According to PBEsol+DMFT, C40 titanium disilicide [P6₂22] has a largest lasting moment of a d shell in the paramagnet of 0.081 μB, a largest instantaneous moment of a d shell of 1.634 μB and a mass enhancement of the quasiparticles of 1.094. According to PBEsol+DMFT, cubic LiCo₂Si [Fm3̄m] has a largest lasting moment of a d shell in the paramagnet of 0.113 μB, a largest instantaneous moment of a d shell of 1.333 μB and a mass enhancement of the quasiparticles of 1.384. According to PBEsol+DMFT, trigonal Hf₃CrSe₈ [P3̄m1] has a largest lasting moment of a d shell in the paramagnet of 3.124 μB and a largest instantaneous moment of a d shell of 3.368 μB. According to PBEsol+DMFT, a neutral Si vacancy in tetragonal BaCoSi [P4/nmm] (24-atom cell) has a largest lasting moment of a d shell in the paramagnet of 0.235 μB and a largest instantaneous moment of a d shell of 1.377 μB. According to PBEsol+DMFT, a Pt substitutional on Fe (site 2 of 4) in rhombohedral Sc₃Fe₈Ga [R3m] (4.17% Pt) has a largest lasting moment of a d shell in the paramagnet of 1.119 μB and a largest instantaneous moment of a d shell of 2.053 μB. According to PBEsol+DMFT, rhombohedral bismuth iron oxide has a largest lasting moment of a d shell in the paramagnet of 4.686 μB and a largest instantaneous moment of a d shell of 4.715 μB. According to PBEsol+DMFT, orthorhombic Hf₄Ti₂SiGe₃ [Amm2] (-1.2% uniaxial strain along [100]) has a largest lasting moment of a d shell in the paramagnet of 0.337 μB, a largest instantaneous moment of a d shell of 1.647 μB and a mass enhancement of the quasiparticles of 1.171. At the PBEsol+DMFT level, Pt2NiAl3 [P-4m2] (at 16 GPa) shows a largest lasting moment of a d shell in the paramagnet of 0.111 μB, a largest instantaneous moment of a d shell of 1.025 μB and a mass enhancement of the quasiparticles of 1.227. At the PBEsol+DMFT level, orthorhombic Pt₂NiGe [Fmmm] shows a largest lasting moment of a d shell in the paramagnet of 0.096 μB, a largest instantaneous moment of a d shell of 1.000 μB and a mass enhancement of the quasiparticles of 1.309. At the PBEsol+DMFT level, orthorhombic FeCdGa₅ [Ama2] shows a largest lasting moment of a d shell in the paramagnet of 0.315 μB, a largest instantaneous moment of a d shell of 1.756 μB and a mass enhancement of the quasiparticles of 1.264. According to PBEsol+DMFT, LiTiRhSi [F-43m] has a largest lasting moment of a d shell in the paramagnet of 0.066 μB and a largest instantaneous moment of a d shell of 1.607 μB. At the PBEsol+DMFT level, GdMnRuGe2 [I-4m2] shows a largest lasting moment of a d shell in the paramagnet of 2.768 μB and a largest instantaneous moment of a d shell of 3.106 μB. According to PBEsol+DMFT, a film, in (101) orientation, of La₃Ti₂N₆ (about 8 Å thick (on the ordered crystal's own axes), with Cr for the outermost Ti) has a largest lasting moment of a d shell in the paramagnet of 0.838 μB, a largest instantaneous moment of a d shell of 1.948 μB and a mass enhancement of the quasiparticles of 1.736. At the PBEsol+DMFT level, tetragonal MgVGe [P4/nmm] (at 6 GPa) shows a largest lasting moment of a d shell in the paramagnet of 0.232 μB, a largest instantaneous moment of a d shell of 1.897 μB and a mass enhancement of the quasiparticles of 1.298. According to PBEsol+DMFT, orthorhombic Hf₂MnNi₂ [Immm] has a largest lasting moment of a d shell in the paramagnet of 2.999 μB and a largest instantaneous moment of a d shell of 3.277 μB. At the PBEsol+DMFT level, tetragonal Pb₂FeNbO₆ [P4/mmm] shows a largest lasting moment of a d shell in the paramagnet of 4.607 μB and a largest instantaneous moment of a d shell of 4.646 μB. At the PBEsol+DMFT level, angelellite (Fe4As2O11) [P-1] (remark: not the ground state) shows a largest lasting moment of a d shell in the paramagnet of 4.724 μB and a largest instantaneous moment of a d shell of 4.750 μB. According to PBEsol+DMFT, T′-La2CuO4 [I4/mmm] (-0.8% biaxial strain in the (100) plane) has a largest lasting moment of a d shell in the paramagnet of 0.154 μB, a largest instantaneous moment of a d shell of 0.732 μB and a mass enhancement of the quasiparticles of 1.470. According to PBEsol+DMFT, cubic Fe₁₃Ge₃ [Pm3̄m] has a largest lasting moment of a d shell in the paramagnet of 2.423 μB and a largest instantaneous moment of a d shell of 2.653 μB. According to PBEsol+DMFT, rhombohedral TiSHI [R3m] has a largest lasting moment of a d shell in the paramagnet of 0.054 μB and a largest instantaneous moment of a d shell of 1.524 μB. According to PBEsol+DMFT, Cr4CP3 [C2] (at 8 GPa) has a largest lasting moment of a d shell in the paramagnet of 0.238 μB, a largest instantaneous moment of a d shell of 1.904 μB and a mass enhancement of the quasiparticles of 1.260. According to PBEsol+DMFT, tetragonal CoAg₆Al [P4/mmm] (+0.75% biaxial strain in the (001) plane) has a largest lasting moment of a d shell in the paramagnet of 1.701 μB and a largest instantaneous moment of a d shell of 1.874 μB. According to PBEsol+DMFT, the (001) facet of tetragonal CaNi₄Si₆ [I4̄2m] (4.2 Å film) has a largest lasting moment of a d shell in the paramagnet of 0.039 μB, a largest instantaneous moment of a d shell of 0.948 μB and a mass enhancement of the quasiparticles of 1.113. According to PBEsol+DMFT, an Al substitutional on Ni in tetragonal NiTa₂O₆ (nickel tantalate) [P4₂/mnm] (1 in 4) has a largest lasting moment of a d shell in the paramagnet of 1.856 μB and a largest instantaneous moment of a d shell of 1.903 μB.